{"formula": "orthorhombic Be₂CdSSe₂", "sg": "#36", "xc": "HSE06", "calculated direct band gap [eV]": 3.598}
{"formula": "monoclinic Gd₃Pt₂Si₄ (gadolinium platinum silicide)", "sg": "#12", "xc": "r2SCAN", "formation energy [eV atom⁻¹]": -1.10}